Computed values

[r²SCAN+rVV10] Sr₄AsPCl₂ (P2/m, #10): me* = 0.47 m0
[DFT (PBEsol)] MgCd3Se2Te2 (Cmm2): me* = 0.09 m0
[DFT-LDA] Hg₃Zn₅S₇Se (P3m1, #156): me* = 0.08 m0
[DFT-LDA] Cs2Ag2SeTe (P4mm): me* = 0.15 m0